With DFT-r2SCAN, we obtain for Al2SeO6 (Pnnm, No. 58) a square root of the a-axis mean-square displacement of Al at 298 K of 0.061 Å, a u_rms(Al) along b at 298 K of 0.054 Å, an rms displacement of Al along c at 298 K of 0.056 Å, a square root of the a-axis mean-square displacement of Se at 298 K of 0.055 Å, a u_rms(Se) along b at 298 K of 0.043 Å and an rms displacement of Se along c at 298 K of 0.046 Å.
With r2SCAN+rVV10, we obtain for C4H8Li2O8 (P-1, No. 2) a square root of the a-axis mean-square displacement of Li at 298 K of 0.132 Å, a u_rms(Li) along b at 298 K of 0.135 Å, an rms displacement of Li along c at 298 K of 0.138 Å, a square root of the a-axis mean-square displacement of H at 298 K of 0.164 Å, a u_rms(H) along b at 298 K of 0.172 Å and an rms displacement of H along c at 298 K of 0.169 Å.
With DFT-r2SCAN, we obtain for Nd(ClO4)3 (P6_3/m, No. 176) an rms displacement of Nd along c at 298 K of 0.085 Å, a 298 K rms displacement ⟨u_⊥c²⟩^(1/2) of neodymium atoms of 0.108 Å, an rms displacement of Cl along c at 298 K of 0.097 Å, a 298 K rms displacement ⟨u_⊥c²⟩^(1/2) of chlorine atoms of 0.110 Å, an rms displacement of O along c at 298 K of 0.161 Å and a 298 K rms displacement ⟨u_⊥c²⟩^(1/2) of oxygen atoms of 0.155 Å.
With DFT-r2SCAN, we obtain for orthorhombic GdInO3 a square root of the a-axis mean-square displacement of O at 298 K of 0.086 Å, a u_rms(O) along b at 298 K of 0.109 Å and an rms displacement of O along c at 298 K of 0.091 Å.
Calculations on Rb5TlCl6 (C2/m) with r2SCAN+rVV10 yield a square root of the a-axis mean-square displacement of Cl at 298 K of 0.175 Å, a u_rms(Cl) along b at 298 K of 0.175 Å and an rms displacement of Cl along c at 298 K of 0.175 Å.
With DFT-r2SCAN, we obtain for Sc3Se2S2 (C2/m, No. 12) a square root of the a-axis mean-square displacement of Sc at 298 K of 0.087 Å, a u_rms(Sc) along b at 298 K of 0.085 Å, an rms displacement of Sc along c at 298 K of 0.085 Å, a square root of the a-axis mean-square displacement of Se at 298 K of 0.084 Å, a u_rms(Se) along b at 298 K of 0.089 Å and an rms displacement of Se along c at 298 K of 0.078 Å.
Calculations on Li5AlS4 (P2_1/m, No. 11) with DFT-r2SCAN yield a square root of the a-axis mean-square displacement of S at 298 K of 0.105 Å, a u_rms(S) along b at 298 K of 0.110 Å and an rms displacement of S along c at 298 K of 0.113 Å.
With DFT-r2SCAN, we obtain for sillimanite (Al2SiO5) a square root of the a-axis mean-square displacement of Al at 298 K of 0.065 Å, a u_rms(Al) along b at 298 K of 0.054 Å, an rms displacement of Al along c at 298 K of 0.062 Å, a square root of the a-axis mean-square displacement of Si at 298 K of 0.061 Å, a u_rms(Si) along b at 298 K of 0.052 Å and an rms displacement of Si along c at 298 K of 0.059 Å.
Calculations on Ca3AlN3 (P21/c) with DFT-r2SCAN yield a square root of the a-axis mean-square displacement of Ca at 298 K of 0.085 Å, a u_rms(Ca) along b at 298 K of 0.087 Å, an rms displacement of Ca along c at 298 K of 0.088 Å, a square root of the a-axis mean-square displacement of Al at 298 K of 0.067 Å, a u_rms(Al) along b at 298 K of 0.066 Å and an rms displacement of Al along c at 298 K of 0.064 Å.
Calculations on Ca2Ge3O8 (C2/m, No. 12) with DFT-r2SCAN yield a square root of the a-axis mean-square displacement of O at 298 K of 0.073 Å, a u_rms(O) along b at 298 K of 0.076 Å and an rms displacement of O along c at 298 K of 0.072 Å.
Calculations on SnIrS (P2_1/c, No. 14) with DFT-r2SCAN yield a square root of the a-axis mean-square displacement of Sn at 298 K of 0.069 Å, a u_rms(Sn) along b at 298 K of 0.066 Å, an rms displacement of Sn along c at 298 K of 0.065 Å, a square root of the a-axis mean-square displacement of Ir at 298 K of 0.062 Å, a u_rms(Ir) along b at 298 K of 0.058 Å and an rms displacement of Ir along c at 298 K of 0.061 Å.
Calculations on RbBa2(N3)5 (P2/c, No. 13) with DFT-r2SCAN yield a square root of the a-axis mean-square displacement of N at 298 K of 0.160 Å, a u_rms(N) along b at 298 K of 0.151 Å and an rms displacement of N along c at 298 K of 0.150 Å.
Calculations on KTeOF3 (P4_2/n, No. 86) with DFT-r2SCAN yield an rms displacement of F along c at 298 K of 0.183 Å and a 298 K rms displacement ⟨u_⊥c²⟩^(1/2) of fluorine atoms of 0.170 Å.
Calculations on C6H6N9Na3O3 (P-62c, No. 190) with r2SCAN+rVV10 yield an rms displacement of Na along c at 298 K of 0.131 Å, a 298 K rms displacement ⟨u_⊥c²⟩^(1/2) of sodium atoms of 0.144 Å, an rms displacement of C along c at 298 K of 0.131 Å, a 298 K rms displacement ⟨u_⊥c²⟩^(1/2) of carbon atoms of 0.101 Å, an rms displacement of O along c at 298 K of 0.184 Å and a 298 K rms displacement ⟨u_⊥c²⟩^(1/2) of oxygen atoms of 0.129 Å.
With r2SCAN+U, we obtain for AgNiAuO4 (Imma, No. 74) a square root of the a-axis mean-square displacement of Ag at 298 K of 0.132 Å, a u_rms(Ag) along b at 298 K of 0.101 Å, an rms displacement of Ag along c at 298 K of 0.114 Å, a square root of the a-axis mean-square displacement of Ni at 298 K of 0.081 Å, a u_rms(Ni) along b at 298 K of 0.081 Å and an rms displacement of Ni along c at 298 K of 0.085 Å.
Calculations on Ag5In2Cl12 (C2/m, No. 12) with r2SCAN+rVV10 yield a square root of the a-axis mean-square displacement of Cl at 298 K of 0.173 Å, a u_rms(Cl) along b at 298 K of 0.157 Å and an rms displacement of Cl along c at 298 K of 0.173 Å.
With DFT-r2SCAN, we obtain for LuY3O6 (C2, No. 5) a square root of the a-axis mean-square displacement of Lu at 298 K of 0.061 Å, a u_rms(Lu) along b at 298 K of 0.061 Å, an rms displacement of Lu along c at 298 K of 0.061 Å, a square root of the a-axis mean-square displacement of Y at 298 K of 0.063 Å, a u_rms(Y) along b at 298 K of 0.063 Å and an rms displacement of Y along c at 298 K of 0.063 Å.
With DFT-r2SCAN, we obtain for Ba3MgRu2O9 (P-3m1, No. 164) an rms displacement of O along c at 298 K of 0.078 Å and a 298 K rms displacement ⟨u_⊥c²⟩^(1/2) of oxygen atoms of 0.079 Å.
Calculations on Be2Ge2AsP3 (C2, No. 5) with DFT-r2SCAN yield a square root of the a-axis mean-square displacement of As at 298 K of 0.074 Å, a u_rms(As) along b at 298 K of 0.073 Å, an rms displacement of As along c at 298 K of 0.074 Å, a square root of the a-axis mean-square displacement of P at 298 K of 0.075 Å, a u_rms(P) along b at 298 K of 0.074 Å and an rms displacement of P along c at 298 K of 0.074 Å.
Calculations on KNaNbOF5 (Pna2_1, No. 33) with DFT-r2SCAN yield a square root of the a-axis mean-square displacement of Nb at 298 K of 0.110 Å, a u_rms(Nb) along b at 298 K of 0.111 Å, an rms displacement of Nb along c at 298 K of 0.104 Å, a square root of the a-axis mean-square displacement of O at 298 K of 0.135 Å, a u_rms(O) along b at 298 K of 0.152 Å and an rms displacement of O along c at 298 K of 0.162 Å.
With DFT-r2SCAN, we obtain for MgAlF5·2H2O (Imma, No. 74) a square root of the a-axis mean-square displacement of O at 298 K of 0.113 Å, a u_rms(O) along b at 298 K of 0.164 Å, an rms displacement of O along c at 298 K of 0.102 Å, a square root of the a-axis mean-square displacement of H at 298 K of 0.151 Å, a u_rms(H) along b at 298 K of 0.232 Å and an rms displacement of H along c at 298 K of 0.171 Å.
Calculations on Sr3CaRhO6 (R-3c, No. 167) with DFT-r2SCAN yield an rms displacement of O along c at 298 K of 0.077 Å and a 298 K rms displacement ⟨u_⊥c²⟩^(1/2) of oxygen atoms of 0.085 Å.
Calculations on CuI (P-3m1) with r2SCAN+rVV10 yield an rms displacement of Cu along c at 298 K of 0.160 Å, a 298 K rms displacement ⟨u_⊥c²⟩^(1/2) of copper atoms of 0.170 Å, an rms displacement of I along c at 298 K of 0.143 Å and a 298 K rms displacement ⟨u_⊥c²⟩^(1/2) of iodine atoms of 0.131 Å.
Calculations on orthorhombic TlI with r2SCAN+rVV10 yield a square root of the a-axis mean-square displacement of Tl at 298 K of 0.189 Å, a u_rms(Tl) along b at 298 K of 0.190 Å, an rms displacement of Tl along c at 298 K of 0.176 Å, a square root of the a-axis mean-square displacement of I at 298 K of 0.151 Å, a u_rms(I) along b at 298 K of 0.164 Å and an rms displacement of I along c at 298 K of 0.152 Å.
Calculations on SbAsP2 (Cm, No. 8) with r2SCAN+rVV10 yield a square root of the a-axis mean-square displacement of Sb at 298 K of 0.116 Å, a u_rms(Sb) along b at 298 K of 0.096 Å, an rms displacement of Sb along c at 298 K of 0.132 Å, a square root of the a-axis mean-square displacement of As at 298 K of 0.112 Å, a u_rms(As) along b at 298 K of 0.101 Å and an rms displacement of As along c at 298 K of 0.137 Å.
With r2SCAN+rVV10, we obtain for Na3BaSr2Sb3 (Amm2, No. 38) a square root of the a-axis mean-square displacement of Na at 298 K of 0.132 Å, a u_rms(Na) along b at 298 K of 0.136 Å, an rms displacement of Na along c at 298 K of 0.137 Å, a square root of the a-axis mean-square displacement of Ba at 298 K of 0.106 Å, a u_rms(Ba) along b at 298 K of 0.105 Å and an rms displacement of Ba along c at 298 K of 0.124 Å.
With DFT-r2SCAN, we obtain for Ni2SeS (Cmm2, No. 35) a square root of the a-axis mean-square displacement of Ni at 298 K of 0.105 Å, a u_rms(Ni) along b at 298 K of 0.112 Å, an rms displacement of Ni along c at 298 K of 0.110 Å, a square root of the a-axis mean-square displacement of Se at 298 K of 0.101 Å, a u_rms(Se) along b at 298 K of 0.112 Å and an rms displacement of Se along c at 298 K of 0.110 Å.
With r2SCAN+U, we obtain for CrTiSbO6 (P4_2nm, No. 102) an rms displacement of O along c at 298 K of 0.061 Å and a 298 K rms displacement ⟨u_⊥c²⟩^(1/2) of oxygen atoms of 0.072 Å.
Calculations on Pr4NS3Cl3 (P6_3mc, No. 186) with DFT-r2SCAN yield an rms displacement of Pr along c at 298 K of 0.102 Å, a 298 K rms displacement ⟨u_⊥c²⟩^(1/2) of praseodymium atoms of 0.114 Å, an rms displacement of N along c at 298 K of 0.089 Å, a 298 K rms displacement ⟨u_⊥c²⟩^(1/2) of nitrogen atoms of 0.089 Å, an rms displacement of S along c at 298 K of 0.110 Å and a 298 K rms displacement ⟨u_⊥c²⟩^(1/2) of sulfur atoms of 0.118 Å.
Calculations on KAgF3 (Pnma, No. 62) with DFT-r2SCAN yield a square root of the a-axis mean-square displacement of K at 298 K of 0.157 Å, a u_rms(K) along b at 298 K of 0.145 Å, an rms displacement of K along c at 298 K of 0.150 Å, a square root of the a-axis mean-square displacement of Ag at 298 K of 0.104 Å, a u_rms(Ag) along b at 298 K of 0.094 Å and an rms displacement of Ag along c at 298 K of 0.101 Å.
Calculations on NdRh4B4 (P42/nmc) with DFT-r2SCAN yield an rms displacement of Nd along c at 298 K of 0.062 Å, a 298 K rms displacement ⟨u_⊥c²⟩^(1/2) of neodymium atoms of 0.068 Å, an rms displacement of Rh along c at 298 K of 0.067 Å, a 298 K rms displacement ⟨u_⊥c²⟩^(1/2) of rhodium atoms of 0.066 Å, an rms displacement of B along c at 298 K of 0.084 Å and a 298 K rms displacement ⟨u_⊥c²⟩^(1/2) of boron atoms of 0.080 Å.
Calculations on NaPr2(SO4)2F3 (C2/c) with DFT-r2SCAN yield a square root of the a-axis mean-square displacement of F at 298 K of 0.098 Å, a u_rms(F) along b at 298 K of 0.111 Å and an rms displacement of F along c at 298 K of 0.103 Å.